GGA-PBEsol run on Cr7Ge (space group Pm-3) finished: volume of the unit cell = 91.86 Å³, number of atoms in the cell = 8, volume per atom = 11.48 Å³
optB86b-vdW run on Ca3MgPBiI2 (space group Pm) finished: volume of the unit cell = 250.3 Å³, number of formula units Z = 1
HSE03 run on NbSnPb2O6 (space group R3m) finished: volume of the unit cell (hexagonal axes) = 441.1 Å³, number of formula units Z = 3, volume per atom = 14.70 Å³
r²SCAN run on Al3InAs3Sb (space group P3m1) finished: volume of the unit cell = 206.6 Å³, number of formula units Z = 1, volume per atom = 25.83 Å³